DFT results

V3IrRh [Cmcm]
functional: optB88-vdW
average DOS within approximately ±0.4 eV of the Fermi level: 1.035 states/eV per atom

rocksalt tantalum carbide [Fm-3m, no. 225], point defect Ag_Ta, 1 out of 27
functional: DFT (r2SCAN)
average DOS within approximately ±0.4 eV of the Fermi level: 0.272 states/eV per atom

BaYAu2 [P4/mmm], Ag substituting for Au, 1 in 16
functional: r²SCAN+SOC
average DOS within approximately ±0.4 eV of the Fermi level: 0.700 states/eV per atom

Y2Sc4AsS5 [P1]
functional: hybrid DFT (HSE06)
average DOS within approximately ±0.4 eV of the Fermi level: 0.382 states/eV per atom
enthalpy of mixing ΔH_mix from the C2/m end members Sc₆AsS₅ and Y₆AsS₅: 21.64 meV atom⁻¹

MnAl [Imma], no spin
functional: DFT-PBEsol
average DOS within approximately ±0.4 eV of the Fermi level: 1.318 states/eV per atom
energy relative to the FM-initialized state: 119.2 meV per Mn atom

Nb₅Si₃ (pentaniobium trisilicide) [Fmmm, no. 69], point defect Bi_Si (site 3 of 3), 1 out of 12
functional: DFT-PBEsol
average DOS within approximately ±0.4 eV of the Fermi level: 0.475 states/eV per atom

PtPS [P2₁3, no. 198], point defect Br_S, 1 out of 16
functional: HISS
average DOS within approximately ±0.4 eV of the Fermi level: 0.344 states/eV per atom

tantalum tungsten boride (Ta₃WB₄) [Cm, no. 8], Imm2 ordering
functional: DFT-PBEsol
average DOS within approximately ±0.4 eV of the Fermi level: 0.277 states/eV per atom
energy relative to the Cm ordering: 1.816 meV atom⁻¹